Calculated properties

NbCuAu3As3 (Cm, monoclinic)
functional: r2SCAN+rVV10
unit cell volume: 2835 Å³
number of atoms in the cell: 160
volume per atom: 17.72 Å³

Ag2ZnSiSe4 (I-4, tetragonal)
functional: r2SCANh
unit cell volume: 385.4 Å³
number of atoms in the cell: 16

Rb2HgGe (Cmcm)
functional: DFT-r2SCAN
unit cell volume: 595.4 Å³
number of atoms in the cell: 16

Mo2SnSi (R3m, rhombohedral)
functional: DFT-PBEsol
unit cell volume (hexagonal axes): 196.2 Å³
number of formula units Z: 3
volume per atom: 16.35 Å³

La2BiAs (P63/mmc, hexagonal)
functional: r2SCAN+rVV10
unit cell volume: 265.9 Å³
number of formula units Z: 2

CuO (P42/mmc, tetragonal)
functional: MACE-MPA-0 (machine-learned potential)
unit cell volume (4 atoms): 44.76 Å³

NbTi2S2Se4 (P3m1)
functional: r2SCAN+D3(BJ)
unit cell volume: 195.2 Å³
number of formula units Z: 1

ZrCo4Cu (F-43m, cubic)
functional: DFT-HSE06
remark: doubtful
unit cell volume: 327.3 Å³
number of formula units Z: 4

alpha-Sn
functional: DFT-PBE
unit cell volume (8 atoms): 294.9 Å³
volume per atom: 36.87 Å³

InTe (Pnnm, orthorhombic)
functional: r2SCAN+rVV10
unit cell volume (Z = 4): 252.4 Å³

TaWCo6 (P-6m2)
functional: DFT (LDA)
unit cell volume: 88.47 Å³
number of formula units Z: 1

In3As2P (P3m1, trigonal)
functional: DFT-PBEsol
unit cell volume: 163.8 Å³
number of atoms in the cell: 6